Calculated properties

We ran r2SCAN meta-GGA on IrOs (space group Pmma, #51) and found that its shear elastic modulus is 199 GPa and its Young's modulus E is 512 GPa.
We ran r2SCAN meta-GGA on GaScCa (space group P4/nmm, #129) and found that its magnitude of e²qQ/h at the Sc site is 14.3 MHz, its max. NQR freq. (Sc) is 3.07 MHz, its principal component of the electric field gradient at the gallium site is 6.21 ×10²¹ V/m², its η_Q(Ga) is 0.00, its magnitude of e²qQ/h at the Ga site is 25.7 MHz and its max. NQR freq. (Ga) is 12.8 MHz.
When neutral antisite Nb on the Si sublattice (NbSi) (site 1 of 3) in NbTa2Si3C6 (space group P3m1, #156) (36-atom simulation cell) is calculated with DFT-LDA, the DOS within ~0.4 eV of E_F is 0.213 states/eV per atom.
We ran r2SCAN meta-GGA on GdPrRb2O4 (space group P-3m1, #164) and found that its total magnetization excluding the 4f moments of praseodymium is 0.00 μB per formula unit.
When ScTeBr (space group Pmmn) is calculated with r2SCAN+rVV10, the average QTAIM atomic volume of Sc is 11.3 Å3, the average QTAIM atomic volume of Te is 41.3 Å3 and the average QTAIM atomic volume of Br is 38.1 Å3.
When PbTi4C2Se (space group P-6m2, #187) (in the unit cell of Zr4PbC2Se) is calculated with HSE06 hybrid DFT, the DOS within ~0.2 eV of E_F is 0.410 states/eV per atom.
When ScCaSb (space group P4/nmm, #129) is calculated with r2SCAN+rVV10, the modulus of the Sc atomic spin moment with SO coupling is 0.42 Bohr magnetons.
We ran r2SCAN+rVV10 on YTlSe2 (space group R-3m, #166) and found that its electron effective mass m* is 0.79 m₀.
We ran r2SCAN meta-GGA on Ru2Ca2O7 (space group Ima2, #46) (evaluated at temperature T = 300 K) and found that its lattice thermal conductivity along the a axis is 2.4 W m-1 K-1, its b-axis lattice thermal conductivity is 2.0 W m-1 K-1 and its κ_L,c is 2.1 W m-1 K-1.
When RuNb5 (space group P4/mmm, #123) (+1.6% uniaxial deformation along [100]) is calculated with HSE06 hybrid DFT, the frequency of the lowest Γ-point optical mode (negative values denote imaginary frequencies) is 81.20 1/cm.
When orthorhombic ScAlN2(110) [wurtzite (10-10)] on top of cubic Lu2Ti2O7(110) is calculated with r2SCAN+rVV10, the interface separation energy is 1.64 J/m2, the minimum atom–atom distance between film and substrate is 1.81 Å and the interfacial dipole shift is 0.10 eV.
We ran r2SCAN+U on V2NiO5 (space group P-1, #2) and found that its density is 4.53 g/cm^3 and its E_hull (compound itself excluded from the hull) is 8 meV per atom.